DFT results

HSE06 run on amorphous Si92Sc8 oxynitride with 36% N (remark: a learned potential made the glass) finished: calculated energy gap including band tails = 4.646 eV
HSE06 run on amorphous Si71Mg20Al9 oxide (remark: a learned potential made the glass) finished: calculated energy gap including band tails = 5.538 eV
r2SCAN run on non-crystalline Al-Si-Sr-O-N (cation ratio Al:Si:Sr = 48:42:10, N/(N+O) = 0.12) (remark: a learned potential made the glass) finished: calculated energy gap including band tails = 3.705 eV
HSE06 run on non-crystalline Si-Al-Ti-O-N (cation ratio Si:Al:Ti = 47:46:7, N/(N+O) = 0.11) (remark: a learned potential made the glass) finished: calculated energy gap including band tails = 3.544 eV
HSE06 run on amorphous Si79Al14La7 oxide (remark: a learned potential made the glass) finished: calculated energy gap including band tails = 5.785 eV